DFT results

At the DFT-r2SCAN level, rock-salt tin telluride shows a net magnetic moment per formula unit of 0.00 μB.
According to DFT-r2SCAN, SrZrN2 (space group P63/mmc, hexagonal) has a net magnetic moment per formula unit of 0.00 μB.